Simulation summary

Q: What does r2SCAN+rVV10 with HSE06 band edges give for interstitial Be in ZnBeTe2 (Pmn21)?
A: The zero-phonon line energy E_ZPL for capture of an electron by the defect with charge +2 is 1.33 eV, the lattice relaxation energy for electron capture by the +2 charge state is 0.30 eV, the vertical emission energy for radiative electron capture by the +2 state is 1.03 eV and the 300 K emission peak width (FWHM) for capture of a CBM electron by the +2 charge state is 0.29 eV.

Task: estimate the r2SCAN meta-GGA result for tetragonal As2 Ca1 Mn2 (I4/mmm).
Answer: Ca-site Vzz -0.067 ×10²¹ V/m², asymmetry parameter η of the Ca EFG tensor 0.00, size of the Ca NMR quadrupolar coupling CQ 0.066 MHz, highest ν_NQR(Ca) 0.014 MHz, Mn-site Vzz 2.62 ×10²¹ V/m² and asymmetry parameter η of the Mn EFG tensor 0.00